tetragonal AgSn (P4mm, no. 99) was studied in revTPSS, where its cell volume V (Z = 3) equals 126.3 Å³.